crystal & space group & method & net moment [μB per atom] \\
\hline
hafnium cobalt silicide Hf₂CoSi₂ & P4/mbm & r²SCAN & 0.00 \\
intermetallic Ag₄Sn & R-3m & r2SCAN+rVV10 & 0.00 \\
Ru6Co6CuNi3 & Fmm2 & GGA-PBEsol & 0.61 \\
copper nickel tantalum oxide Cu₂NiTaO₆ & P1 & r2SCAN+U & 0.10 \\
Cu₂ZnSiTe₂Se₂ & P1 & r²SCAN & 0.00 \\
Mn3Si2Te6 & P-31c & r2SCAN+rVV10 & 0.45 \\
intermetallic VPt₆Zn & P4/mmm & r²SCAN & 0.00 \\
Zr3CrAl3Ge2 & P-62m & r²SCAN & 0.00 \\
plutonium(III) iodide & P6₃/m & LDA+U & 1.25 \\
BaLa₂SiO₃N₂ & P4/mbm & r2SCAN+rVV10 & 0.00 \\
BaB₅O₄ & Pmn2₁ & r²SCAN & 0.00 \\
ScAl₅C₄O & R3m & r2SCAN+rVV10 & 0.00 \\